DFT results

NbSTe (space group R3m) by optB88-vdW -> unit-cell volume (hexagonal axes) 215.2 Å³, number of formula units Z 3
CoPtSi4 (space group C2/m, #12) by PET-OMat-S (machine-learned potential) -> volume of the conventional unit cell (12 atoms) 173.6 Å³, volume per atom 14.46 Å³
cubic inverse perovskite Ca3GeO by DFT-PBEsol -> cell volume (5 atoms) 102.3 Å³
orthorhombic GeS2 by PET-OMat (a learned potential that was trained on PBE), at its own relaxed structure and not DFT's -> volume of the conventional unit cell 2121 Å³, number of formula units Z 24
HfMoO5 (space group P21/c, #14) by r2SCAN+rVV10 -> conventional cell volume 338.5 Å³, number of atoms in the cell 28
PdSnS4 (space group C2/m, #12) by DFT (LDA) -> unit-cell volume (12 atoms) 229.7 Å³, volume per atom 19.14 Å³
Pt5InAl (space group P4/mmm, #123) by PET-OMat-S (machine-learned potential) -> unit-cell volume 116.7 Å³, number of formula units Z 1, volume per atom 16.68 Å³
GaN by SevenNet-0 (machine-learned potential) -> volume of the unit cell 46.99 Å³, number of atoms in the cell 4, volume per atom 11.75 Å³
cubic Laves phase ScFe2 by DFT-PBE -> unit cell volume 336.3 Å³, number of atoms in the cell 24
TiTaW2 (space group Imm2, #44) by vdW-DF2 -> unit cell volume 141.0 Å³, number of formula units Z 2, volume per atom 17.62 Å³
TaNbPt8 (space group P4/m, #83) by DFT-HSE06 -> unit cell volume 154.6 Å³, number of formula units Z 1
WMoRuPt (space group Pmmm, #47) by DFT-PBEsol -> conventional cell volume 58.62 Å³, number of formula units Z 1
LaIr3Ga2 (space group P6/mmm) by DFT-r2SCAN -> unit-cell volume (Z = 1) 106.0 Å³
Y3Au3Ag3Al2Ga (space group Imm2, #44) by DFT-HSE06 -> conventional cell volume 472.6 Å³, number of atoms in the cell 24
Mg2AgZnHg2 (space group C2/m) by DFT-PBEsol -> conventional cell volume 234.4 Å³, number of atoms in the cell 12, volume per atom 19.54 Å³
rutile-type ZrO2 by DFT-HSE06 -> volume of the unit cell (Z = 2) 76.50 Å³
Cs3LuCl6 (space group R-3c, #167) by DFT-PBE -> unit cell volume (hexagonal axes) 2445 Å³, number of formula units Z 6
Ba4H4Se4I3Br (space group Cm, #8) by DFT-PBEsol -> unit-cell volume 1055 Å³, number of formula units Z 2, volume per atom 32.96 Å³
GdCo4B4 (space group P42/nmc) by DFT-r2SCAN -> volume of the conventional unit cell 174.8 Å³, number of formula units Z 2
GeSc2Se2Te2 (space group Imm2, #44) by DFT-PBE -> unit cell volume (Z = 2) 374.6 Å³
Ca2Mg5Zn4 (space group Immm, #71) by DFT-r2SCAN -> unit cell volume 480.9 Å³, number of formula units Z 2
CoNiF4 (space group Cmmm, #65) by CHGNet 0.3.0 (machine-learned potential) -> cell volume V 142.2 Å³, number of atoms in the cell 12
Ba3Mg2Sn9 (space group Immm) by DFT-r2SCAN -> cell volume V 880.3 Å³, number of formula units Z 2
Ca3Mg2Al (space group P4/mmm, #123) by PET-MAD-S 1.6 (machine-learned potential) -> unit cell volume 177.6 Å³, number of formula units Z 1